Computed values

When Sm2US5 (Pnma) is calculated with r2SCAN meta-GGA, the root mean square displacement (RMSD) of Sm along the crystallographic a axis at 298 K is 0.085 angstrom, the b-axis RMS displacement of Sm at 298 K is 0.083 angstrom, the 298 K rms displacement ⟨u_c²⟩^(1/2) of samarium atoms is 0.084 angstrom, the root mean square displacement (RMSD) of U along the crystallographic a axis at 298 K is 0.084 angstrom, the b-axis RMS displacement of U at 298 K is 0.069 angstrom and the 298 K rms displacement ⟨u_c²⟩^(1/2) of uranium atoms is 0.077 angstrom.